Calculated properties

r2SCAN+rVV10 gives amorphous Al65Ti19La16 oxide (remark: a learned potential made the glass) a κ_min (Cahill-Pohl, 300 K) of 1.2 W/(m·K), a high-temperature limit of the Cahill-Pohl minimum thermal conductivity of 1.4 W/(m·K), a longitudinal wave velocity of 6.49 km/s and a shear-wave velocity V_S of 3.44 km/s.

r2SCAN+rVV10 predicts that Hf–Sr–La–Ba–O glass (18.6 at.% Hf, 8.5 at.% Sr, 7.8 at.% La, 3.9 at.% Ba and 61.2 at.% O) (remark: a learned potential made the glass) has a κ_min (Cahill-Pohl, 300 K) of 0.71 W/(m·K), a high-temperature limit of the Cahill-Pohl minimum thermal conductivity of 0.76 W/(m·K), a longitudinal wave velocity of 4.21 km/s and a shear-wave velocity V_S of 2.17 km/s.